NiCuGe [#38] was studied in SevenNet-l3i5 (machine-learned potential), where its cell volume V equals 171.6 Å³ and its number of atoms in the cell equals 12. Within SevenNet-0 (machine-learned potential), Ta₂CuPdAl₂ [#12] is found to have a cell volume V of 184.4 Å³ and a number of formula units Z of 2. Li₃SbO₄ (lithium orthoantimonate) [#13] was studied in DFT (r2SCAN), where its cell volume V equals 150.7 Å³ and its number of formula units Z equals 2. KPaI6 [C2/m] was studied in r2SCAN+rVV10, where its cell volume V (Z = 2) equals 745.1 Å³. Cs2NaZrBr6 [Fm-3m] was studied in r2SCAN+rVV10, where its cell volume V (40 atoms) equals 1355 Å³. Within r2SCAN+rVV10, Li₂Mg₃Si₂ [#160] is found to have a cell volume V (hexagonal axes) of 380.5 Å³ and a number of formula units Z of 3. Within r2SCANh, BaTaNbO₆ [#2] is found to have a cell volume V of 280.3 Å³, a number of formula units Z of 2 and a volume per atom of 15.57 Å³. Ti₃C [#62] was studied in r2SCAN+rVV10, where its cell volume V equals 212.1 Å³ and its number of atoms in the cell equals 16. Ag₂Sc₂Te₃Se [#7] was studied in DFT (r2SCAN), where its cell volume V equals 518.2 Å³ and its number of formula units Z equals 2. CaC2As2 [P-1] was studied in DFT (r2SCAN), where its cell volume V equals 1274 Å³ and its number of atoms in the cell equals 70. Within DFT (r2SCAN), Ba₃Sn₂ [#127] is found to have a cell volume V (10 atoms) of 432.0 Å³ and a volume per atom of 43.20 Å³. Zr₃Cu₂Zn [#65] was studied in DFT (r2SCAN), where its cell volume V equals 212.6 Å³ and its number of atoms in the cell equals 12. Cs₂NaInH₆ [#225] was studied in DFT-PBEsol, where its cell volume V (40 atoms) equals 665.6 Å³. Within rev-vdW-DF2, PN₂Cl₅ [#1] is found to have a cell volume V (Z = 1) of 208.9 Å³. Within PET-OMat-S (machine-learned potential), Mo₄Pt [#166] is found to have a cell volume V (hexagonal axes) of 237.4 Å³ and a number of atoms in the cell of 15. Within PBEsol+D3(BJ)-ATM, In2Al2NAs3 [P-4m2] is found to have a cell volume V of 171.2 Å³ and a number of formula units Z of 1. Lu₄Co₂NiZn [#166] was studied in SevenNet-l3i5 (machine-learned potential), where its cell volume V (hexagonal axes, Z = 3) equals 440.7 Å³. YbMnF₅ [#15] was studied in r2SCAN+U, where its cell volume V equals 419.4 Å³, its number of atoms in the cell equals 28 and its volume per atom equals 14.98 Å³. ScFeCo₂B₂ [#65] was studied in DFT-PBE, where its cell volume V equals 124.3 Å³ and its number of formula units Z equals 2. Gd2ScO4Cl [I4mm] was studied in DFT (r2SCAN), where its cell volume V (Z = 2) equals 267.0 Å³. C8H8ClNO6 [P-1] was studied in r2SCAN+rVV10, where its cell volume V (48 atoms) equals 464.2 Å³ and its volume per atom equals 9.670 Å³. Within r2SCAN+rVV10, Sc₄PS₂ [#63] is found to have a cell volume V (Z = 4) of 518.8 Å³. CuAlF₆ [#148] was studied in DFT-PBEsol, where its cell volume V (hexagonal axes) equals 259.1 Å³ and its number of atoms in the cell equals 24. YSe₅ [#63] was studied in rev-vdW-DF2, where its cell volume V (24 atoms) equals 653.4 Å³.